First-principles data

* orthorhombic Al5BiP4 (Pmm2, No. 25): r2SCAN+rVV10 energy of formation -0.54 eV per atom
* orthorhombic CsMnNaS3 (Cmcm, No. 63): r2SCAN+rVV10 energy of formation -1.09 eV per atom
* tetragonal Fe4VZr3 (P4/mmm, No. 123): r²SCAN energy of formation -0.01 eV per atom
* YFeAl4 (P21/m): r²SCAN energy of formation -0.34 eV per atom
* tetragonal Ge4HfV4W2Zr (I4mm, No. 107): PBEsol energy of formation -0.37 eV per atom
* orthorhombic Ce3Pd4Si4 (Immm, No. 71): r²SCAN energy of formation -0.95 eV per atom
* Au2Al (Cmc21): r2SCAN+SOC energy of formation -0.33 eV per atom [experiment: Au2Al (phase not stated): formation enthalpy = -25 kcal/mol (298 K)]
* marcasite-type RuAs2 (Pnnm): PBEsol energy of formation -0.42 eV per atom
* trigonal CuF6NaTi (P312, No. 149): PBEsol energy of formation -2.74 eV per atom
* wurtzite magnesium sulphide, started as wurtzite: vdW-DF-cx (remark: doubtful: it includes the strain energy of another functional's geometry) energy of formation -1.55 eV per atom [experiment: MgS (Fm-3m): formation enthalpy = -346 kJ/mol (298.15 K)]
* monoclinic NaP2S6Sm (P21/c, No. 14): BEEF-vdW energy of formation -0.96 eV per atom
* cubic Ba2LiO6Ru (Fm-3m, No. 225): HSE06 (remark: doubtful: it includes the strain energy of another functional's geometry) energy of formation -1.77 eV per atom
* monoclinic CrCl3 (chromium trichloride) (C2/m, No. 12): PBE+U energy of formation -1.44 eV per atom [experiment: formation enthalpy = -570.3 kJ/mol (monoclinic, 298 K)]
* orthorhombic KO10V4 (Cmcm, No. 63): r2SCAN+U energy of formation -2.38 eV per atom
* orthorhombic In2RuYb (Cmcm, No. 63): HSE06 (remark: doubtful: it includes the strain energy of another functional's geometry) energy of formation -0.26 eV per atom
* monoclinic AcLaNa2S4 (P2/m, No. 10): r2SCAN+rVV10 energy of formation -2.11 eV per atom